We ran DFT-PBE on W2AlN (space group #194) and found that its cell volume (Z = 2) is 103.0 Å³. When InTaO3 (space group #12) is calculated with DFT-HSE06, the volume of the unit cell is 700.4 Å³ and the number of atoms in the cell is 40. We ran DFT (LDA) on YGa3 (space group #221) and found that its unit-cell volume (Z = 1) is 72.04 Å³ and its volume per atom is 18.01 Å³. We ran r2SCAN+U on BeTi3B6O16 (space group #160) and found that its volume of the conventional unit cell (hexagonal axes, 78 atoms) is 633.4 Å³. We ran DFT-PBEsol on BeCuSn2As4 (space group #121) and found that its cell volume V (16 atoms) is 363.1 Å³ and its volume per atom is 22.69 Å³. When ZrNi2Pd (space group #123) is calculated with DFT-r2SCAN, the cell volume is 55.76 Å³ and the number of atoms in the cell is 4. We ran DFT-r2SCAN on SrLa2Mg (space group #71) and found that its unit cell volume is 299.6 Å³ and its number of formula units Z is 2. We ran DFT-r2SCAN on Pa4PSe2S (space group #10) and found that its conventional cell volume (8 atoms) is 181.8 Å³.